DFT results

Crystal, Theory, Remark, Minimum thermal conductivity κ_min at 300 K from the Cahill model [W/mK], Cahill-Pohl minimum thermal conductivity at high temperature [W/mK], Longitudinal sound velocity [km s⁻¹], Shear-wave velocity V_S [km s⁻¹]
glassy As13Se48Te39, r2SCAN+rVV10, a learned potential made the glass; its conductivities tend to be high, 0.23, 0.24, 2.09, 1.10
glassy Sb53Se21Te26, r2SCAN+rVV10, a learned potential made the glass; its conductivities tend to be high, 0.25, 0.25, 2.28, 1.19
amorphous Y38Zn36Si26 oxide, r2SCAN+rVV10, a learned potential made the glass, 0.98, 1.1, 5.50, 2.81
glassy Hf0.78Al0.22O1.89, r2SCAN+rVV10, a learned potential made the glass, 1.0, 1.1, 5.12, 2.70
amorphous Ge26Si23Te51, r2SCAN+rVV10, a learned potential made the glass; its conductivities tend to be high, 0.30, 0.31, 2.64, 1.47
"glassy In2O3-Ga2O3-MgO (23 mol% MgO and 14.2 mol% Ga2O3, balance In2O3)", r2SCAN+rVV10, a learned potential made the glass, 0.93, 1.0, 5.07, 2.56
glassy Al0.76Zr0.24OxNy (N/(N+O) = 0.4), r2SCAN+rVV10, a learned potential made the glass, 1.3, 1.7, 7.71, 4.17
glassy As11Te89, r2SCAN+rVV10, a learned potential made the glass; its conductivities tend to be high, 0.23, 0.23, 2.17, 1.14
amorphous Sb22As19Se59, r2SCAN+rVV10, a learned potential made the glass; its conductivities tend to be high, 0.26, 0.26, 2.22, 1.17
"glassy Al2O3-Nb2O5-La2O3 (24 mol% Nb2O5 and 6 mol% La2O3, balance Al2O3)", r2SCAN+rVV10, a learned potential made the glass, 1.2, 1.4, 6.28, 3.36
glassy Si0.74Al0.26OxNy (N/(N+O) = 0.08), r2SCAN+rVV10, a learned potential made the glass, 1.1, 1.3, 6.01, 3.63
glassy As31Se58Te11, r2SCAN+rVV10, a learned potential made the glass; its conductivities tend to be high, 0.24, 0.25, 2.11, 1.09
glassy Sn0.78Si0.22O2, r2SCAN+rVV10, a learned potential made the glass, 0.95, 1.1, 5.12, 2.73
"glassy BaO-SiO2-ZrO2-La2O3 (33 mol% SiO2, 24.2 mol% ZrO2 and 9.9 mol% La2O3, balance BaO)", r2SCAN+rVV10, a learned potential made the glass, 0.74, 0.80, 4.51, 2.27
"glassy Si–N (80 at.% Si and 20 at.% N, 2.373 g/cm3)", r2SCAN+rVV10, a learned potential made the glass, 1.1, 1.4, 7.98, 4.69
"glassy Ta2O5-Ga2O3-TiO2 (36.1 mol% TiO2 and 21.3 mol% Ga2O3, balance Ta2O5)", r2SCAN+rVV10, a learned potential made the glass, 0.84, 0.91, 4.31, 2.38
"glassy Ta2O5-TiO2-Nb2O5 (35.2 mol% Ta2O5 and 5.6 mol% Nb2O5, balance TiO2)", r2SCAN+rVV10, a learned potential made the glass, 0.88, 0.96, 4.66, 2.47
"glassy SiO2-B2O3-CaO-Y2O3 (20.4 mol% CaO, 18.5 mol% B2O3 and 8.9 mol% Y2O3, balance SiO2)", r2SCAN+rVV10, a learned potential made the glass, 1.0, 1.2, 5.54, 3.05
"glassy Al2O3-SiO2-BaO-SrO (24.1 mol% SiO2, 18 mol% BaO and 7.5 mol% SrO, balance Al2O3)", r2SCAN+rVV10, a learned potential made the glass, 1.1, 1.3, 5.97, 3.35
glassy Si0.95Zr0.05O2, r2SCAN+rVV10, a learned potential made the glass, 1.0, 1.1, 5.69, 3.40
glassy Si0.4Al0.31Hf0.29OxNy (N/(N+O) = 0.13), r2SCAN+rVV10, a learned potential made the glass, 1.1, 1.2, 5.58, 3.12
"glassy HfO2-SiO2-Nb2O5 (42.1 mol% SiO2 and 5.3 mol% Nb2O5, balance HfO2)", r2SCAN+rVV10, a learned potential made the glass, 0.90, 1.0, 4.82, 2.62
glassy Si0.52Y0.21Mg0.17Al0.1OxNy (N/(N+O) = 0.2), r2SCAN+rVV10, a learned potential made the glass, 1.2, 1.5, 6.71, 3.68
glassy Ge13S30Se57, r2SCAN+rVV10, a learned potential made the glass; its conductivities tend to be high, 0.25, 0.25, 2.10, 1.12
amorphous Sb59Te41, r2SCAN+rVV10, a learned potential made the glass; its conductivities tend to be high, 0.25, 0.25, 2.29, 1.24
"glassy HfO2-Al2O3-La2O3-TiO2 (15.7 mol% Al2O3, 13.8 mol% TiO2 and 10.1 mol% La2O3, balance HfO2)", r2SCAN+rVV10, a learned potential made the glass, 0.94, 1.1, 5.05, 2.65
"glassy Al2O3-TiO2-La2O3 (31.9 mol% TiO2 and 13.4 mol% La2O3, balance Al2O3)", r2SCAN+rVV10, a learned potential made the glass, 1.2, 1.4, 6.49, 3.44
"glassy MgO-Al2O3-SiO2 (36.7 mol% SiO2 and 18.3 mol% Al2O3, balance MgO)", r2SCAN+rVV10, a learned potential made the glass, 1.3, 1.6, 6.98, 3.84
"glassy Al2O3-MgO-GeO2-SiO2 (24.5 mol% MgO, 20.1 mol% GeO2 and 11.5 mol% SiO2, balance Al2O3)", r2SCAN+rVV10, a learned potential made the glass, 1.3, 1.6, 7.13, 3.87
amorphous C59H41 at 1.643 g/cm³, r2SCAN+rVV10, a learned potential made the glass, 1.7, 2.5, 8.21, 4.58
amorphous B38N38H24 at 3.210 g/cm³, r2SCAN+rVV10, a learned potential made the glass; the glass is under strong stress, 2.0, 6.2, 15.1, 8.78
amorphous Sn37In31Si23Hf9 oxide, r2SCAN+rVV10, a learned potential made the glass, 0.94, 1.1, 5.08, 2.66